r2SCAN gives RhCoAs$_2$ in P2$_1$/m a unit-cell volume of 115.8 Å³ and a number of formula units Z of 2.

HSE06 predicts that Al$_4$AgZnAu$_4$Sr$_2$ in C2/m has a unit-cell volume (Z = 2) of 509.6 Å³.

BEEF-vdW gives langbeinite-type Tl$_2$Cd$_2$S$_3$O$_{12}$ a unit-cell volume (76 atoms) of 1211 Å³.

N12 predicts that HgLaS$_2$ in Pmma has a unit-cell volume of 195.8 Å³, a number of atoms in the cell of 8 and a volume per atom of 24.47 Å³.

r2SCAN+rVV10 gives C$_{13}$H$_{14}$Cl$_2$N$_2$O$_2$RuS in P-1 a unit-cell volume (Z = 2) of 777.7 Å³.

HSE06+D3 predicts that Se2S in C2 (remark: doubtful: it relaxed to a cell whose proportions differ from the given one's by over 8%) has a unit-cell volume (6 atoms) of 175.9 Å³ and a volume per atom of 29.32 Å³.

HSE06 gives Pb$_5$CuY in P4/mmm a unit-cell volume (7 atoms) of 193.3 Å³.

optB88-vdW predicts that ZnMgS$_2$ in P4/mmm has a unit-cell volume of 68.76 Å³ and a number of formula units Z of 1.

r2SCAN predicts that AlPtCoMn in F-43m has a unit-cell volume of 211.6 Å³, a number of atoms in the cell of 16 and a volume per atom of 13.23 Å³.

r2SCAN gives Lu2Mo4O15 in P21/c a unit-cell volume of 646.8 Å³ and a number of atoms in the cell of 42.

PBE gives Cu3Au-type InPt$_3$ a unit-cell volume (Z = 1) of 66.40 Å³.

MACE-MPA-0 (machine-learned potential) gives Hf2Zr3N5 in C2/m a unit-cell volume of 240.1 Å³ and a number of formula units Z of 2.